Calculated properties

Crystal, Symmetry, Method, Result
rock-salt HgTe, Fm-3m, PET-OMAD-S (machine-learned potential), unit cell volume 215.9 Å³; number of atoms in the cell 8
monoclinic Mn4CuO8, C2/m, r2SCAN+U, unit cell volume (Z = 2) 302.9 Å³
monoclinic TiCl4, P2_1/c, PBE+D3, unit cell volume (Z = 4) 595.0 Å³
orthorhombic InAu3, Pmmn, DFT (LDA), unit cell volume (Z = 2) 140.4 Å³